| Crystal | Space group | Theory | Result |
|---|---|---|---|
| NbBr5 | P-1 | r2SCANh | cell volume (12 atoms) 402.4 Å³ |
| Na2La2SbCl5 | I4/mmm | PET-OMat-S+D3(BJ) (machine-learned potential) | cell volume (Z = 2) 667.4 Å³ |
| Ti3B4H | R-3m | DFT (r2SCAN) | cell volume (hexagonal axes) 210.2 Å³; number of atoms in the cell 24; volume per atom 8.760 Å³ |
| CuSbSe2O8 | Pm | MACE-MPA-0 (machine-learned potential) | cell volume (12 atoms) 190.2 Å³ |
| VCo | Pm-3m | DFT (r2SCAN) | cell volume 24.10 Å³; number of atoms in the cell 2 |
| LiCu2SbS4 | I-42m | PET-MAD-S 1.6 (machine-learned potential) | cell volume 321.8 Å³; number of atoms in the cell 16 |
| thortveitite-type Mg2As2O7 | C2/m | DFT (PBEsol) | cell volume 261.4 Å³; number of formula units Z 2 |
| TaCo2Cu | P4/mmm | SevenNet-l3i5 (machine-learned potential) | cell volume 49.83 Å³; number of formula units Z 1; volume per atom 12.46 Å³ |
| Li2FeSiO4 | Pmn21 | DFT (r2SCAN) | cell volume 163.7 Å³; number of formula units Z 2 |
| ZnHg3Te4 | Amm2 | DFT (PBEsol) | cell volume 525.7 Å³; number of atoms in the cell 16 |
| Fe3GaH | Pm-3m | DFT (r2SCAN) | cell volume (5 atoms) 50.70 Å³ |
| FeB-type YNi | - | PET-OMat-S (machine-learned potential) | cell volume (Z = 4) 161.3 Å³ |
| Nb2MoAu | P4/mmm | TPSS | cell volume 69.32 Å³; number of atoms in the cell 4 |
| InAlBSb3 | Pmn21 | optPBE-vdW | cell volume 335.7 Å³; number of atoms in the cell 12 |
| ReMoO6 | P4/nmm | DFT (r2SCAN) | cell volume 216.1 Å³; number of atoms in the cell 16 |
| C18H14N2O4Zn | C2/c | r2SCAN+rVV10 | cell volume 1621 Å³; number of formula units Z 4; volume per atom 10.39 Å³ |